First-principles data

PBEsol gives MgAl2B4 (#71) a unit-cell volume (Z = 2) of 134.1 Å³.
r2SCAN predicts that Ruddlesden–Popper Na2La2Ti3O10 has a cell volume V of 421.9 Å³ and a number of formula units Z of 2.
LDA gives Ti2GaO (#160) a cell volume (hexagonal axes) of 146.0 Å³, a number of atoms in the cell of 12 and a volume per atom of 12.16 Å³.
rev-vdW-DF2 gives InGaSe2 (C2/m) a unit cell volume (32 atoms) of 882.4 Å³ and a volume per atom of 27.58 Å³.
r2SCAN gives Ni2O3 (#167) a unit cell volume (hexagonal axes) of 267.3 Å³, a number of formula units Z of 6 and a volume per atom of 8.910 Å³.
r2SCAN gives La2Ir5B4 (#69) a unit-cell volume (44 atoms) of 637.1 Å³ and a volume per atom of 14.48 Å³.
rMS-RPBEl predicts that Y2IrAuC (P4/mmm) has a volume of the conventional unit cell of 96.78 Å³ and a number of formula units Z of 1.
r²SCAN+U predicts that V3O5F (#6) has a unit-cell volume of 183.2 Å³ and a number of formula units Z of 2.
r²SCAN+rVV10 gives La4Ni3Sb8 (#115) a cell volume V of 385.5 Å³, a number of atoms in the cell of 15 and a volume per atom of 25.70 Å³.
MACE-MPA-0 (machine-learned potential) predicts that InAlSb2 (#166) has a cell volume (hexagonal axes) of 315.4 Å³, a number of formula units Z of 3 and a volume per atom of 26.28 Å³.
PBE predicts that Pt2BeGa (#225) has a cell volume of 217.8 Å³ and a number of atoms in the cell of 16.
r²SCAN+rVV10 predicts that Np2Te3 (#166) has a cell volume V (hexagonal axes, Z = 3) of 552.0 Å³ and a volume per atom of 36.80 Å³.
r²SCAN+SOC predicts that La3Y3InGa2Ge3 (#5) has a volume of the unit cell of 629.9 Å³, a number of formula units Z of 2 and a volume per atom of 26.24 Å³.
PBE predicts that Ni12Ga3Sn (P4/mmm) has a volume of the conventional unit cell (Z = 1) of 188.8 Å³.
r2SCAN gives KRu2Ge2 (#139) a unit-cell volume of 202.3 Å³ and a number of formula units Z of 2.
RPBE predicts that rock salt RbI has a volume of the conventional unit cell of 463.4 Å³ and a number of atoms in the cell of 8.
SevenNet-0 (machine-learned potential) predicts that galena (PbS) (#225) has a volume of the unit cell (Z = 4) of 217.1 Å³ and a volume per atom of 27.14 Å³.
r²SCAN+rVV10 gives PtSnO (#2) a unit cell volume of 536.4 Å³ and a number of formula units Z of 12.
r2SCAN gives Ni3InSn2 (P6/mmm) a volume of the conventional unit cell of 102.1 Å³ and a number of formula units Z of 1.
SevenNet-l3i5 (machine-learned potential) predicts that Ta3N5 (Cmcm) has a unit cell volume of 417.4 Å³ and a number of formula units Z of 4.
r2SCAN gives Cu2MoO4 (C2/c) a volume of the conventional unit cell (Z = 4) of 391.0 Å³.
PBE+D3(BJ) predicts that AgAuBr2 (#156) has a conventional cell volume of 211.0 Å³, a number of formula units Z of 2 and a volume per atom of 26.37 Å³.
revTPSS gives RhNiP (P4/nmm) a unit cell volume (6 atoms) of 70.19 Å³.
PET-OMat-S (machine-learned potential) gives SnSi3 (#160) a cell volume (hexagonal axes) of 287.1 Å³ and a number of formula units Z of 3.